Simulation summary

We ran r2SCAN on monoclinic K2Na2OsO6 (potassium sodium osmium oxide) [C2/m] and found that its electron mass (along a) is 1.5 m_e, its electron mass (along b) is 1.6 m_e and its electron mass (normal to the ab plane) is 3.5 m_e. When monoclinic EuSbO4 [P21/c] is calculated with r2SCAN, the electron mass (along b) is 7.2 m_e and the electron mass (at 4° from the normal to the ab plane) is 15 m_e. When orthorhombic Sr3VO6 (strontium vanadium oxide) [Cmc21] is calculated with r2SCAN, the electron mass (along c) is 2.5 m_e. We ran r2SCAN+rVV10 on monoclinic Rb2Bi2NpS6 (rubidium bismuth neptunium sulfide) [C2/m] and found that its electron mass (along b) is 17 m_e and its electron mass (at 2° from a) is 38 m_e.